DFT results

Compound  Symmetry  Method  Result
Hf2Ti3Ir  P63/mmc  r2SCAN  unsigned quadrupole coupling constant (QCC) of Ti 2.37 MHz; highest zero-field quadrupole resonance frequency of the Ti nuclei 0.503 MHz
tetragonal HfAuIn  I4/mmm, no. 139  r2SCAN  unsigned quadrupole coupling constant (QCC) of In 299 MHz; highest zero-field quadrupole resonance frequency of the In nuclei 49.9 MHz